First-principles data

PBE0 predicts that a pair made of phosphorus substituting for silicon and carbon substituting for silicon in beta-silicon nitride has a charge-state transition level (+/0) referenced to the VBM of 3.44 eV, a charge-state transition level (0/-) referenced to the VBM of 4.21 eV and a charge-state transition level (-/3-) referenced to the VBM of 4.96 eV. r2SCAN+rVV10 with HSE06 band edges gives aluminum substituting for tin in BaZnSnS$_4$ (Fdd2) (Wyckoff 16b, (x, y, z) = (0.07, 0.38, 0.29)) (remark: further charges may be stable) a charge-state transition level (+/-) referenced to the VBM of 0.73 eV and a charge-state transition level (+/-) under the CBM of 2.69 eV. r2SCAN with HSE06 band edges gives B on C's site in Al4C2SeS (I-4) (site 2c at 0 0.5 0.25) a charge-state transition level (2+/+) referenced to the VBM of 0.15 eV, a charge-state transition level (2+/+) under the CBM of 2.14 eV, a charge-state transition level (+/0) referenced to the VBM of 0.68 eV, a charge-state transition level (+/0) under the CBM of 1.61 eV, a charge-state transition level (0/-) referenced to the VBM of 1.39 eV and a charge-state transition level (0/-) under the CBM of 0.89 eV. DD-RSH-CAM gives an oxygen vacancy defect in titanium dioxide-II (Pbcn) (remark: further charges may be stable) a charge-state transition level (2+/+) referenced to the VBM of 3.81 eV and a charge-state transition level (2+/+) under the CBM of 1.07 eV. DFT (r2SCAN) predicts that a pair made of the fluorine interstitial and a silicon vacancy defect in zinc-blende SiGe (F-43m) (ordered alloy phase) (remark: v_Si–F_i(-1) can rearrange into a lower defect; v_Si–F_i(-2) can rearrange into a lower defect) has a charge-state transition level (-/2-) referenced to the VBM of 0.82 eV. DFT (r2SCAN) gives Lu on Hf's site next to S on O's site in monoclinic HfO2 (P21/c) (remark: the host may rearrange around Lu_Hf–S_O(+5); Lu_Hf–S_O(+5) may not be converged; a level of Lu_Hf–S_O may be missing) a charge-state transition level (5+/3+) referenced to the VBM of 0.47 eV. r2SCAN with HSE06 band edges predicts that the hydrogen interstitial in SrY$_2$O$_4$ (strontium yttrium oxide) (Pnma) has a charge-state transition level (+/-) referenced to the VBM of 3.50 eV and a charge-state transition level (+/-) under the CBM of 1.81 eV. hybrid DFT (HSE06) gives samarium substituting for calcium in Ca$_2$BiF (P2$_1$/c) (Wyckoff position 4e at (0.36, 0.51, 0.22)) (remark: 4f levels left out) a charge-state transition level (+/0) referenced to the VBM of 1.54 eV and a charge-state transition level (+/0) under the CBM of 0.02 eV.